Simulation summary

With r²SCAN+rVV10, we obtain for AgAuSe (P21) an RMS atomic displacement (Se, a axis, 298 K) of 0.135 Å, a root-mean-square displacement of selenium atoms along b at 298 K of 0.128 Å and a u_rms of Se along c at 298 K of 0.139 Å.

Calculations on InTe (indium monotelluride) (R3m) with r²SCAN+rVV10 yield a u_rms of In along c at 298 K of 0.146 Å, a square root of the mean-square displacement (MSD) of In along an axis normal to c at 298 K of 0.132 Å, a u_rms of Te along c at 298 K of 0.142 Å and a square root of the mean-square displacement (MSD) of Te along an axis normal to c at 298 K of 0.124 Å.

Calculations on NiPd2Te2 (Ibam) with r²SCAN yield an RMS atomic displacement (Ni, a axis, 298 K) of 0.100 Å, a root-mean-square displacement of nickel atoms along b at 298 K of 0.100 Å, a u_rms of Ni along c at 298 K of 0.083 Å, an RMS atomic displacement (Pd, a axis, 298 K) of 0.101 Å, a root-mean-square displacement of palladium atoms along b at 298 K of 0.127 Å and a u_rms of Pd along c at 298 K of 0.102 Å.

With r²SCAN, we obtain for B2K3O12Ta3 (P-62m) a u_rms of O along c at 298 K of 0.126 Å and a square root of the mean-square displacement (MSD) of O along an axis normal to c at 298 K of 0.095 Å.